Computed values

delafossite copper indium oxide was studied in r2SCAN+D3, where its unit-cell volume (hexagonal axes) equals 162.4 Å³, its number of formula units Z equals 3 and its volume per atom equals 13.53 Å³. Within GGA-PBEsol, Li7Sc7Al6 in P4/mmm is found to have a volume of the conventional unit cell (Z = 1) of 385.4 Å³ and a volume per atom of 19.27 Å³. BaAgO3 in Pm-3m was studied in r²SCAN, where its unit-cell volume (Z = 1) equals 70.15 Å³ and its volume per atom equals 14.03 Å³. Within r²SCAN, Ba2In2SnN4 in P-1 is found to have a unit-cell volume of 1701 Å³, a number of atoms in the cell of 72 and a volume per atom of 23.62 Å³.